Calculated properties

Ti11B10 (No. 65) by DFT (r2SCAN) -> modulus of elasticity in shear 181 GPa, E-modulus 419 GPa
Sc2ZrPd (No. 123) by DFT (r2SCAN) -> stiffness coefficient c11 155 GPa, stiffness coefficient c12 59.4 GPa, stiffness coefficient c13 65.3 GPa, stiffness coefficient c33 102 GPa, stiffness coefficient c44 43.9 GPa, stiffness coefficient c66 30.3 GPa
Nb4Mo3Rh (No. 47) by DFT (r2SCAN) -> mean Bader atomic volume of niobium 14.6 Å^3, mean Bader atomic volume of molybdenum 18.0 Å^3, mean Bader atomic volume of rhodium 19.4 Å^3
Ba3In2O6(001) deposited on calcium selenide (100) by r²SCAN+rVV10 with HSE06 band edges -> VBO (Ba3In2O6 relative to CaSe) -1.98 eV, CBO (Ba3In2O6 relative to CaSe) -2.71 eV
YBiO3 (No. 62) by DFT (r2SCAN) -> conduction-band density-of-states effective mass 0.98 m_0, effective density of states at the conduction band edge at room temperature 2.4e+19 cm^-3, energy distance from the lowest conduction band to the next 0.74 eV, hole eff. mass 1.6 m_0, valence-band density-of-states effective mass 1.6 m_0, 300 K effective density of valence-band states NV 4.9e+19 cm^-3
MgCd3S2Te2 (No. 38) by HSE12 -> theoretical Eg 1.92 eV
CsZnAlF6 (Imma) by hybrid DFT (HSE06) -> theoretical Eg 7.56 eV
Ca3S2Se (No. 164), -2.4% isotropic strain within the (10-10) plane by DFT (PBEsol) -> E_strained − E_unstrained 10.64 meV/atom, mean in-plane stress σ∥ (positive = tensile) -3.039 GPa
Li(N2H4)(BH4) (No. 9) by hybrid DFT (HSE06) -> theoretical Eg 7.62 eV
ZrRhSb (No. 216), substitutional oxygen on the antimony site (O_Sb), at the chemical potential limit most favorable to the defect by r²SCAN with HSE06 band edges (remark: further charges may be stable) -> formation energy ΔEf with the Fermi level at the center of the bandgap 5.37 eV
La6Sn2ON (No. 225) by r²SCAN+rVV10 -> nearest-neighbour bond length d(La–N) 2.51 Å, nearest-neighbour bond length d(La–O) 2.55 Å, nearest-neighbour bond length d(La–Sn) 3.58 Å
Ca3W3N5 (P-1) by DFT (r2SCAN) -> stiffness coefficient c44 51.9 GPa, stiffness coefficient c55 62.5 GPa, stiffness coefficient c66 44.8 GPa, stiffness coefficient c14 -14.3 GPa, stiffness coefficient c15 -1.4 GPa, stiffness coefficient c16 12.4 GPa